Computed values

[PBEsol] OsAgO4 (I-4): minimum optical phonon frequency ω_min at the Γ point (imaginary modes negative) = 51.76 1/cm
[rVV10] NbSn2PtS8 (P2/m): minimum optical phonon frequency ω_min at the Γ point (imaginary modes negative) = -70.23 1/cm
[PBEsol] In5N4P (R3m), -2.25% uniaxial strain along [0001], other dimensions held: minimum optical phonon frequency ω_min at the Γ point (imaginary modes negative) = 33.37 1/cm
[PET-OMAD-S (machine-learned potential)] PbZnS2 (Pmn21): minimum optical phonon frequency ω_min at the Γ point (imaginary modes negative) = 29.58 1/cm
[HSE06] delafossite LaCuO2, under biaxial strain of -1.2% in the (0001) plane: minimum optical phonon frequency ω_min at the Γ point (imaginary modes negative) = 117.5 1/cm
[MACE-MPA-0 (machine-learned potential)] LaPdAs (I41md): minimum optical phonon frequency ω_min at the Γ point (imaginary modes negative) = 38.08 1/cm
[vdW-DF2] VFeIrPt (Pmmm) (remark: doubtful): minimum optical phonon frequency ω_min at the Γ point (imaginary modes negative) = 69.51 1/cm
[PBEsol] Cu3Ag (I4/mmm), at the lattice parameters of Cu3In: minimum optical phonon frequency ω_min at the Γ point (imaginary modes negative) = 107.5 1/cm, phonon resistivity ρ_ph perpendicular to c at T = 300 K = 2.699 μΩ cm, phonon contribution to the c-axis resistivity at 300 K = 2.556 μΩ cm, electron-phonon coupling constant λ = 0.174, electronic MFP λ_e (T = 300 K) = 29.41 nm